Cmcm Y3Ge4(001) on P-3m1 MgAl2C2(10-11) by r2SCAN+rVV10 -> closest atomic contact across the interface 2.55 Å, interface dipole -0.05 eV
hexagonal Pd2Si (10-10) on top of SiC (110) [F-43m] by r2SCAN+rVV10 -> closest atomic contact across the interface 1.88 Å, interface dipole -0.374 eV